According to r2SCAN meta-GGA, Ga2ZnFeBa (P4/mmm) has a plasma energy ħω_p of 1.57 eV, a r.m.s. Fermi speed of 4.06 ×10⁵ m/s, a resistivity–mean free path product (ρλ) of 86.1 ×10⁻¹⁶ Ω m², a lowest plasma frequency ω_p of 1.34 eV, a largest intraband plasma frequency of 1.68 eV and an electrical resistivity times electron mean free path (ρ·λ) for transport along the best axis of 76.8 ×10⁻¹⁶ Ω m².
According to r2SCAN meta-GGA, Y11Ru4In9 (Cmmm) has a plasma energy ħω_p of 2.55 eV, a r.m.s. Fermi speed of 3.56 ×10⁵ m/s, a resistivity–mean free path product (ρλ) of 29.8 ×10⁻¹⁶ Ω m², a lowest plasma frequency ω_p of 1.25 eV, a largest intraband plasma frequency of 3.95 eV and an electrical resistivity times electron mean free path (ρ·λ) for transport along the best axis of 13.6 ×10⁻¹⁶ Ω m².